NiWN2 in P6_3/mmc; r2SCAN+rVV10; unit cell volume 75.68 Å³; number of atoms in the cell 8; volume per atom 9.460 Å³
SrPb3Ge2Se8 in C2; PET-OMAD-S (machine-learned potential); unit-cell volume 770.4 Å³; number of formula units Z 2
Mg3STe2 in Imm2; GGA-PBEsol; unit-cell volume 351.3 Å³; number of formula units Z 2
Zr2VRh in P4/mmm; HSE06; cell volume V 70.44 Å³; number of atoms in the cell 4
SiSn in R-3m; PBE+D3; volume of the conventional unit cell (hexagonal axes) 332.8 Å³; number of atoms in the cell 12
Ba6ThO8 in Fm-3m; r²SCAN; unit cell volume (Z = 4) 1327 Å³
stannite Cu2HgSiTe4 in I-42m; HSE06; unit cell volume (Z = 2) 451.4 Å³; volume per atom 28.22 Å³
NbSI2 in C2; r2SCAN+D4; volume of the unit cell (16 atoms) 515.4 Å³
AlOBr in Pmmn; rev-vdW-DF2; unit cell volume (6 atoms) 99.94 Å³; volume per atom 16.66 Å³
PbGeP2 in I-42d; r2SCAN-L; cell volume 382.4 Å³; number of formula units Z 4
Na2IBr in P4/mmm; r²SCAN; cell volume V 121.4 Å³; number of atoms in the cell 4
SrAlSbTe4 in Pnma; r²SCAN; volume of the conventional unit cell 1099 Å³; number of atoms in the cell 28; volume per atom 39.25 Å³
OsSb2Se in P2_1/c; GGA-PBEsol; unit cell volume (Z = 8) 748.2 Å³; volume per atom 23.38 Å³
PbSn5Te6 in C2/m; WC; volume of the conventional unit cell (Z = 2) 768.5 Å³
Ni4As in I4/m; r²SCAN; unit cell volume (10 atoms) 110.1 Å³; volume per atom 11.01 Å³
Ag2Ge4Sb5As in Cm; HSEsol+SOC; unit cell volume 669.3 Å³; number of formula units Z 2
CGe3 in Pmmn; BEEF-vdW; unit cell volume 142.6 Å³; number of formula units Z 2; volume per atom 17.83 Å³
AgScGeO4 in I-4; GGA-PBEsol; unit cell volume (Z = 2) 224.3 Å³
half-Heusler LaPdBi; HSEsol; unit cell volume 319.4 Å³; number of atoms in the cell 12; volume per atom 26.62 Å³
BiInAl2Se6 in C2/c; r2SCAN+rVV10; cell volume 1052 Å³; number of atoms in the cell 40
B3 AlAs; PET-OMAD-S (machine-learned potential); volume of the conventional unit cell (Z = 4) 183.2 Å³
LaIn2 in Imma; GGA-PBEsol; unit cell volume (Z = 4) 327.3 Å³
OsBr2Cl2 in Cmmm; r2SCAN+rVV10; conventional cell volume 252.8 Å³; number of atoms in the cell 10; volume per atom 25.28 Å³
Hf2TiPd4Sb4 in I-42m; r²SCAN; unit cell volume 486.9 Å³; number of atoms in the cell 22; volume per atom 22.13 Å³